First-principles data

AM05 run on ZrTiAs (space group I4/mmm), at 5 GPa finished: volume = 16.6 A^3/atom
r2SCAN run on CaCl₃F₁₂ (space group R3c) finished: plasma frequency = 0.22 eV, √⟨v_F²⟩ = 0.19 ×10⁵ m/s, electrical resistivity times electron MFP = 204 ×10⁻¹⁶ Ω m², lowest free-carrier plasma energy = 0.20 eV, largest intraband plasma frequency = 0.24 eV, ρ × λ (best axis) = 164 ×10⁻¹⁶ Ω m²
HSE06 run on Ti2VMo2 (space group R-3m), (0001) surface, 9.0 Å film finished: density of states within about 0.2 eV of the Fermi energy = 0.797 states/eV per atom
r2SCAN+U run on NiTi₂O₂(PO₄)₂ (space group P2₁/c) finished: Curie–Weiss θ = 0.087 K
HSE06+BSE run on Ba3MoO6 (space group C2/m) finished: binding energy E_b of the lowest-energy direct exciton = 1.256 eV, excitation energy of the lowest-lying bright excitonic state = 3.002 eV
r2SCAN run on RbDy(SeO₄)₂ (space group P-3) finished: volume = 17.8 A^3/atom
r2SCAN run on La₂Ti₄O₁₁ (space group P6₃) finished: G = 74 GPa, Young's modulus (Y) = 194 GPa
PBEsol+DMFT run on Bi₃RuAl₂O₉ (space group P-3m1) finished: largest persistent d-electron local moment in the paramagnet = 0.900 μB, largest instantaneous d-shell magnetic moment = 1.383 μB
r2SCAN run on Sc₂Pt₄Al₃ (space group Cmce) finished: volume = 16.5 A^3/atom
r2SCAN run on YNiRuB₂ (space group I-4m2) finished: electric field gradient (EFG) V_zz at ruthenium nuclei = 6.72 ×10²¹ V/m², Ru quadrupolar asymmetry parameter η_Q = 0.00, magnitude of the Ru quadrupole coupling constant = 74.7 MHz, highest pure quadrupole resonance frequency of ruthenium = 22.4 MHz, electric field gradient (EFG) V_zz at boron nuclei = 0.97 ×10²¹ V/m², B quadrupolar asymmetry parameter η_Q = 0.72
r2SCAN+D4, with faces that a learned potential relaxed and DFT didn't run on Au₂TiTe₆ (space group P-3m1) finished: nanoparticle formation energy ΔE_f at a size of 5 nm, using slab models relaxed only with a machine-learned interatomic potential = -0.160 eV atom⁻¹
r2SCAN with the coupling to phonons run on TiAl3-type HfGa₃ finished: r2SCAN Sommerfeld coefficient = 2.89 mJ/(mol K²)
PBEsol run on ScBS₃ (space group R-3c) finished: elastic modulus C13 = 55.71 GPa, elastic modulus C33 = 84.85 GPa, elastic modulus C44 = 35.42 GPa, ν (Hill average) = 0.315, longitudinal sound speed in the polycrystalline material = 6.733 km/s, polycrystalline transverse sound velocity = 3.503 km/s
HISS run on Pd₆Cu₂Ge(001) surface (space group C2/m), 15.4-Å-thick slab finished: density of states within about 0.2 eV of the Fermi energy = 0.259 states/eV per atom
r2SCAN run on LuCoH₆ (space group R-3m), (0001) plane strained biaxially by +0.75% finished: relative change in the (0001) interplanar spacing = -0.410 %
r2SCAN run on Sn₂GeF₆ (space group P-1), 119Sn Mössbauer spectrum finished: mean IS (vs. CaSnO₃ or SnO₂) = 3.56 mm/s
r2SCAN run on La₂Rh₄InSn₃ (space group P-4m2) finished: electric field gradient (EFG) V_zz at lanthanum nuclei = 4.88 ×10²¹ V/m², La quadrupolar asymmetry parameter η_Q = 0.04, magnitude of the La quadrupole coupling constant = 24.3 MHz, highest pure quadrupole resonance frequency of lanthanum = 5.21 MHz, electric field gradient (EFG) V_zz at indium nuclei = -3.04 ×10²¹ V/m², In quadrupolar asymmetry parameter η_Q = 0.00
r2SCAN with HSE06 band edges run on marcasite-type FeP2 (space group Pnnm), Fe vacancy (remark: further charges may be stable) finished: ZPL of the conduction-band-to-defect transition (initial charge state +1) = 0.90 eV, structural relaxation energy after a defect of charge +1 captures an electron = 0.17 eV, average vibrational quantum for electron capture by a centre of charge +1 = 46 meV, S (Huang–Rhys, lower bound) for e⁻ capture at q = +1 = 3.8, classical activation energy for non-radiative electron capture by a centre of charge +1 = 0.76 eV, photoluminescence peak energy for radiative recombination of a conduction-band electron with the defect in charge state +1 = 0.73 eV
LDA+SOC run on InRh₂Si (space group P4/mmm) finished: calculated E_g = 0.00 eV
PBEsol+DMFT run on CrTaC₂(110) surface (space group P4/mmm), 8.6-Å-thick slab finished: largest persistent d-electron local moment in the paramagnet = 1.187 μB, largest instantaneous d-shell magnetic moment = 2.220 μB, QP mass enhancement = 1.890
r2SCAN run on RbEuCr2O8 (space group C2/m) finished: DOS effective mass m_d* of the conduction band = 9.8 m_e, CB effective density of states at room temperature = 7.7e+20 cm⁻³, ΔE to next CB (same spin) = 1.96 eV, energy separation to the opposite-spin conduction band minimum = 2.04 eV, hole mass = 11 m_e, DOS effective mass m*_DOS (holes) = 6.8 m_e
r2SCAN+rVV10 run on MgCd₂ZnO₄(010) surface (space group C2/m), 6.3-Å-thick slab (remark: doubtful: it includes the strain energy of another functional's geometry) finished: specific surface energy = 1.77 J/m^2
r2SCAN run on YSi₃N₅ (space group P2₁2₁2₁) finished: centre wavenumber of the strongest Raman band = 132 cm^-1, percentage share of the strongest Raman line in the spectrum's area = 25, absolute Raman scattering efficiency of the strongest line = 92 ×10⁻⁹ per cm per sr, combined scattering efficiency of all Raman-active modes = 370 ×10⁻⁹ per cm per sr, directionally averaged high-frequency permittivity = 4.81
r2SCAN with hybrid band edges run on amorphous Hf0.6La0.4O1.31N0.33 on GaN (remark: a learned potential made the glass; this method failed a lab check: barrier for electrons) finished: band offset CBM(Hf₀.₆La₀.₄O₁.₃₁N₀.₃₃) − CBM(GaN) = 1.459 eV